Computed values

LiTaF6 (R-3), Hf on Ta's site; r2SCAN with HSE06 band edges (remark: further charges may be stable); unpaired electrons (charge 0): 1; unpaired electrons (charge -1): 0.00
Ga2Al3N4P (I-4m2), As substituting for N (next to 4 Al), 1 in 20; r²SCAN (remark: doubtful); substitution energy: 4.02 eV
La2Si2O7 (C2/m); vdW-DF3-opt2; calculated band gap: 4.40 eV
ordered Hg0.25Cd0.75Se (P-43m); PBEsol; volume: 28.3 Å³/atom